With r²SCAN + spin-orbit coupling, we obtain for trigonal CuMgLaP2 (P3m1, no. 156) (remark: The undoped crystal's own electrons and holes change the coefficient by 10 μV/K or more up to 10¹⁸ per cm³ at 600 K and up to 10¹⁹ at 900 K, and the second set's often at heavier doping and lower temperature too. Those values hang on the gap, and on giving electrons and holes the same relaxation time. r2SCAN usually makes a gap too narrow. HSE06 gives these bands a gap of 1.03 eV) a Seebeck coefficient S (undoped, DOS scattering, 600 K) of 233 μV/K and a Seebeck coefficient S (undoped, DOS scattering, 900 K) of 150 μV/K. With r²SCAN + spin-orbit coupling, we obtain for monoclinic Bi2Te2Se (P21/m, no. 11) (remark: The undoped crystal's own electrons and holes change the coefficient by 10 μV/K or more up to 10¹⁹ per cm³ at 300 K, up to 10²⁰ at 600 K and up to 10²¹ at 900 K, and the second set's often at heavier doping and lower temperature too. Those values, of which some even have their sign reversed, hang on the gap, and on giving electrons and holes the same relaxation time. r2SCAN usually makes a gap too narrow. HSE06 gives these bands a gap of 0.17 eV) a Seebeck coefficient S (undoped, DOS scattering, 300 K) of -192 μV/K, a Seebeck coefficient S (undoped, DOS scattering, 600 K) of -121 μV/K and a Seebeck coefficient S (undoped, DOS scattering, 900 K) of -113 μV/K. Calculations on monoclinic Pd2GeO6 (C2/m, no. 12) with r²SCAN + spin-orbit coupling yield a Seebeck coefficient S (undoped, DOS scattering, 900 K) of -809 μV/K. Calculations on tetragonal CaSr2PN (P4/mmm, no. 123) with r²SCAN + spin-orbit coupling (remark: The undoped crystal's own electrons and holes change the coefficient by 10 μV/K or more up to 10¹⁹ per cm³ at 900 K, and the second set's often at heavier doping and lower temperature too. Those values hang on the gap, and on giving electrons and holes the same relaxation time. r2SCAN usually makes a gap too narrow. HSE06 gives these bands a gap of 1.06 eV) yield a Seebeck coefficient S (undoped, DOS scattering, 600 K) of -460 μV/K and a Seebeck coefficient S (undoped, DOS scattering, 900 K) of -313 μV/K. Calculations on Sr3Al2As4 (C2/c) with r²SCAN + spin-orbit coupling yield a Seebeck coefficient S (undoped, DOS scattering, 900 K) of 646 μV/K. Calculations on triclinic Ta3S5 (P1, no. 1) with r²SCAN + spin-orbit coupling (remark: The undoped crystal's own electrons and holes change the coefficient by 10 μV/K or more up to 10²⁰ per cm³ at 300 K, up to 10²⁰ at 600 K and up to 10²⁰ at 900 K, and the second set's often at heavier doping and lower temperature too. Those values hang on the overlap, and on giving electrons and holes the same relaxation time. r2SCAN can close a real gap. HSE06 gives these bands no gap) yield a Seebeck coefficient S (undoped, DOS scattering, 300 K) of 26 μV/K, a Seebeck coefficient S (undoped, DOS scattering, 600 K) of 42 μV/K and a Seebeck coefficient S (undoped, DOS scattering, 900 K) of 52 μV/K. With r²SCAN + spin-orbit coupling, we obtain for β-potassium ditelluride (remark: The undoped crystal's own electrons and holes change the coefficient by 10 μV/K or more up to 10¹⁹ per cm³ at 900 K, and the second set's often at heavier doping and lower temperature too. Those values hang on the gap, and on giving electrons and holes the same relaxation time. r2SCAN usually makes a gap too narrow. HSE06 gives these bands a gap of 1.19 eV) a Seebeck coefficient S (undoped, DOS scattering, 600 K) of -384 μV/K and a Seebeck coefficient S (undoped, DOS scattering, 900 K) of -299 μV/K. Calculations on monoclinic SnBa3P3 (P21/c, no. 14) with HSE06 + spin-orbit coupling yield a Seebeck coefficient S (undoped, DOS scattering, 900 K) of 485 μV/K. With r²SCAN + spin-orbit coupling, we obtain for monoclinic AgC2O2 (P21/c, no. 14) a Seebeck coefficient S (undoped, DOS scattering, 900 K) of -914 μV/K. With HSE06 + spin-orbit coupling, we obtain for tetragonal Bi4RuI2 (I4/m, no. 87) a Seebeck coefficient S (undoped, DOS scattering, 600 K) of -684 μV/K and a Seebeck coefficient S (undoped, DOS scattering, 900 K) of -478 μV/K. With HSE06 + spin-orbit coupling, we obtain for ZnSc2S4 (Fd-3m) a Seebeck coefficient S (undoped, DOS scattering, 900 K) of -831 μV/K. Calculations on FeSi-type GaPd with r²SCAN + spin-orbit coupling (remark: The undoped crystal's own electrons and holes change the coefficient by 10 μV/K or more up to 10²¹ per cm³ at 300 K, up to 10²¹ at 600 K and up to 10²¹ at 900 K, and the second set's often at heavier doping and lower temperature too. Those values hang on the overlap, and on giving electrons and holes the same relaxation time. HSE06 gives these bands no gap) yield a Seebeck coefficient S (undoped, DOS scattering, 300 K) of -10 μV/K, a Seebeck coefficient S (undoped, DOS scattering, 600 K) of -16 μV/K and a Seebeck coefficient S (undoped, DOS scattering, 900 K) of -22 μV/K.